Q: What does r²SCAN give for NaNbO2 in P6_3/mmc, no. 194?
A: The effective mass of holes in the a–b plane is 0.59 m_e and the effective mass of holes in the c direction is 1.4 m_e.

Q: What does r2SCAN+rVV10 give for K2TlInBr6 in R3?
A: The effective mass of holes in the a–b plane is 1.8 m_e and the effective mass of holes in the c direction is 1.4 m_e.

Q: What does r2SCAN+U give for MgNiF4 in I41md?
A: The effective mass of holes in the a–b plane is 7.9 m_e and the effective mass of holes in the c direction is 8.1 m_e.

Q: What does r²SCAN give for Ti2ON2 in P1, no. 1?
A: The hole effective mass at 2° from [110] is 1.2 m_e, the hole effective mass at 19° from the normal to the ab plane is 2.3 m_e and the hole effective mass at 19° from [1−10] is 6.5 m_e.

Q: What does r²SCAN give for Cm2CF2 in P-3m1, no. 164?
A: The effective mass of holes in the a–b plane is 1.4 m_e.

Task: estimate the r²SCAN result for NaNbN2 in R-3m.
Answer: effective mass of holes in the a–b plane 0.27 m_e and effective mass of holes in the c direction 15 m_e

Q: What does r²SCAN give for Pr6Ti2O6S7 in P21/m?
A: The hole effective mass at 6° from [10−1] is 0.93 m_e, the b-axis hole mass mh,b is 2.6 m_e and the hole effective mass at 12° from [101] is 3.4 m_e.

Q: What does r²SCAN give for SrRuOsO6 in P312?
A: The effective mass of holes in the a–b plane is 0.68 m_e and the effective mass of holes in the c direction is 2.3 m_e.

Task: estimate the r2SCAN+rVV10 result for CsKGa2Br8 in R-3.
Answer: effective mass of holes in the a–b plane 7.8 m_e and effective mass of holes in the c direction 8.6 m_e

Q: What does r²SCAN give for FrPtAtO6 in P312?
A: The effective mass of holes in the a–b plane is 3.2 m_e and the effective mass of holes in the c direction is 10 m_e.

Task: estimate the r2SCAN+rVV10 result for RbBrCl4 in P-1, no. 2.
Answer: hole effective mass at 4° from the b axis 3.8 m_e, hole effective mass at 15° from the normal to the ab plane 9.8 m_e and hole effective mass mh* at 15° from [100] 49 m_e

Task: estimate the r2SCAN+rVV10 result for KLiAgBr3 in P21/m.
Answer: b-axis hole mass mh,b 1.2 m_e, m* of holes at 6° from the normal to (100) 20 m_e and hole eff. mass (6° from c) 32 m_e

Task: estimate the r2SCAN+rVV10 result for Ag2AlSbTe4 in I-4, no. 82.
Answer: effective mass of holes in the a–b plane 0.51 m_e and effective mass of holes in the c direction 0.54 m_e

Q: What does r2SCAN+U give for Mg14ZnVO16 in Pmmm, no. 47?
A: The effective mass of holes in the a direction is 42 m_e.

Q: What does r2SCAN+rVV10 give for Cs3TlTe4 in Immm, no. 71?
A: The b-axis hole mass mh,b is 0.88 m_e, the effective mass of holes in the a direction is 5.7 m_e and the effective mass of holes in the c direction is 42 m_e.

Task: estimate the r2SCAN+rVV10 result for RbAuTe2 in P4/mbm.
Answer: effective mass of holes in the a–b plane 1.0 m_e and effective mass of holes in the c direction 28 m_e

Task: estimate the r²SCAN result for Na2AgCuF6 in P21/c.
Answer: b-axis hole mass mh,b 1.2 m_e, effective mass of holes in the a direction 2.1 m_e and effective mass of holes along c* 50 m_e

Task: estimate the r2SCAN+rVV10 result for CsTlZnCl4 in P2_1/m, no. 11.
Answer: hole effective mass mh* at 5° from [100] 0.64 m_e, hole effective mass at 5° from the normal to the ab plane 2.9 m_e and b-axis hole mass mh,b 6.9 m_e

Task: estimate the r2SCAN+rVV10 result for KNaPt(CN)4·3H2O in Cc, no. 9.
Answer: effective mass of holes in the c direction 0.12 m_e

Q: What does r²SCAN give for Na3Pu3TeS8 in R-3m?
A: The effective mass of holes in the a–b plane is 45 m_e.

Task: estimate the r2SCAN+U result for LiMnInCl6 in P4_2nm, no. 102.
Answer: effective mass of holes in the c direction 6.3 m_e

Task: estimate the r2SCAN+rVV10 result for K2PmBiSe4 in P2/m, no. 10.
Answer: effective mass of holes in the a direction 0.46 m_e, b-axis hole mass mh,b 2.3 m_e and effective mass of holes along c* 16 m_e

Q: What does r2SCAN+rVV10 give for CsTbMgTe3 in Cmcm, no. 63?
A: The effective mass of holes in the a direction is 0.24 m_e, the effective mass of holes in the c direction is 1.5 m_e and the b-axis hole mass mh,b is 2.6 m_e.

Q: What does r2SCAN+rVV10 give for TlMgPO4·6H2O in Pmn2_1, no. 31?
A: The effective mass of holes in the c direction is 8.3 m_e, the effective mass of holes in the a direction is 11 m_e and the b-axis hole mass mh,b is 42 m_e.

Q: What does r2SCAN+U+rVV10 give for Tl4CrI6 in P4/mnc, no. 128?
A: The effective mass of holes in the a–b plane is 7.2 m_e and the effective mass of holes in the c direction is 9.8 m_e.

Task: estimate the r2SCAN+rVV10 result for RbAgZrSeS2 in P2_1/m, no. 11.
Answer: b-axis hole mass mh,b 0.34 m_e, m*h (∥ [101]) 1.1 m_e and hole effective mass at 8° from [10−1] 17 m_e

Task: estimate the r2SCAN+rVV10 result for C18H42N4O4 in P-1, no. 2.
Answer: hole effective mass at 4° from the b axis 19 m_e

Task: estimate the r²SCAN result for Cs3In5Ga4 in I-4m2.
Answer: effective mass of holes in the a–b plane 0.24 m_e and effective mass of holes in the c direction 0.80 m_e

Task: estimate the r2SCAN+rVV10 result for Cs2DyTmSe4 in P2/m, no. 10.
Answer: effective mass of holes in the a direction 0.50 m_e, b-axis hole mass mh,b 0.50 m_e and effective mass of holes along c* 3.9 m_e

Task: estimate the r2SCAN+U+rVV10 result for NaLi2TiBr6 in P1, no. 1.
Answer: hole effective mass at 7° from [110] 3.2 m_e, hole effective mass at 23° from [1−11] 4.5 m_e and hole effective mass at 18° from [011] 14 m_e

Task: estimate the r2SCAN+rVV10 result for K3PmSb2Te6 in C2/m, no. 12.
Answer: effective mass of holes in the a direction 0.45 m_e, b-axis hole mass mh,b 0.48 m_e and effective mass of holes along c* 22 m_e

Task: estimate the r2SCAN+rVV10 result for Rb3Na3CaBr8 in R-3m, no. 166.
Answer: effective mass of holes in the a–b plane 2.9 m_e and effective mass of holes in the c direction 7.2 m_e